Simulation summary

1. Ho in contact with Ga₂AsP (001): DFT-r2SCAN energy per unit interface area -4.15 J/m²
2. Ti₃Pt in contact with InGaAs₂ (001): DFT-r2SCAN energy per unit interface area -0.06 J/m²
3. BePd on diamond(110): DFT-r2SCAN energy per unit interface area 4.31 J/m²
4. Er3Si5 on ZnS(110): DFT-r2SCAN energy per unit interface area 0.0826 J/m²
5. Hf₂Ga₃ in contact with AlN (0001̄): DFT-r2SCAN energy per unit interface area 2.12 J/m²
6. CrP₂ in contact with AlGaAs₂ (001): DFT-r2SCAN energy per unit interface area 1.27 J/m²
7. CoSi in contact with Si (100), with segregated Bi: DFT-r2SCAN energy per unit interface area 1.63 J/m²
8. Rh₂Si in contact with Si (111), with segregated Al: DFT-r2SCAN energy per unit interface area -0.25 J/m²
9. Ta in contact with CdSe (0001̄): DFT-r2SCAN energy per unit interface area 0.07 J/m²
10. NiSi in contact with ZnS (110): DFT-r2SCAN energy per unit interface area 1.60 J/m²
11. C₄₉-TiSi₂ in contact with Si (111), with segregated Al: DFT-r2SCAN energy per unit interface area 1.32 J/m²
12. Y₃Ge₅ in contact with InGaP₂ (110): DFT-r2SCAN energy per unit interface area -0.19 J/m²
13. ScNi2Ga on AlGaN2(0001): DFT-r2SCAN energy per unit interface area 0.26 J/m²
14. Nb in contact with Ge (111): DFT-r2SCAN energy per unit interface area 0.06 J/m²
15. RhSn on Si(110): DFT-r2SCAN energy per unit interface area 0.18 J/m²
16. RuAl in contact with 3C-SiC (100): DFT-r2SCAN energy per unit interface area 1.94 J/m²
17. Dy on In2AsP(110): DFT-r2SCAN energy per unit interface area -3.84 J/m²
18. Er on 3C-SiC(110): DFT-r2SCAN energy per unit interface area 0.83 J/m²
19. Pt₃Ga in contact with 3C-SiC (110): DFT-r2SCAN energy per unit interface area 0.44 J/m²
20. CaMg2 on AlGaN2(0001): DFT-r2SCAN energy per unit interface area 0.43 J/m²
21. Pt₃Pb in contact with GaN (0001): DFT-r2SCAN energy per unit interface area 0.78 J/m²
22. CaGe in contact with α-Ga₂O₃ (0001): DFT-r2SCAN energy per unit interface area -4.35 J/m²
23. CuS₂ in contact with GaN (101̄0): DFT-r2SCAN energy per unit interface area 0.85 J/m²
24. Nb₆C₅ in contact with BeTe (110): DFT-r2SCAN energy per unit interface area 1.47 J/m²
25. TaB in contact with GaAs (100): DFT-r2SCAN energy per unit interface area 2.01 J/m²